Computed values

formula  symmetry  system  theory  remark  result
tetragonal intermetallic Ba2Mg3In5  P-4m2, No. 115  -  r2SCAN meta-GGA  -  colour CIELAB (L*) 82; colour CIELAB (a*) -2; colour CIELAB (b*) -1; colour CIELAB (C*) 2
indium phosphide (InP)  -  migration of the Se_{P}–V_{P} pair, neutral  HSE06 hybrid DFT  this method missed its lab check  migration barrier (in all three dimensions) 2.31 eV
orthorhombic Ca2SiTe4  Pnma, No. 62  -  r2SCAN+rVV10  -  field gradient Vzz (Si) 0.25 ×10²¹ V/m²; field gradient's asymmetry (Si) 0.67
Sc3S4  Cmmm  P substituting for S (4-fold site), 25% P  HSE12s  -  density of states within about 0.4 eV of the Fermi level 0.109 states/eV per atom
orthorhombic lithium aluminum silicide (LiAlSi)  Cmmm, No. 65  (021) slab  r2SCAN meta-GGA  perhaps lowered by a distortion  surface energy 0.2 J/m2
AlPt on amorphous ZrO2  -  -  r2SCAN with HSE06 band edges  a learned potential made the glass; doubtful  hole barrier 3.918 eV
KNaMgCdBi2  Pmm2  -  r2SCAN+SOC  -  computed band gap 0.0 eV
monoclinic lanthanum zinc chloride (LaZnCl5)  C2/c, No. 15  -  r2SCAN+rVV10  -  energy above hull 126 meV/atom; cohesive energy 3.91 eV/atom; density 2.91 g/cm³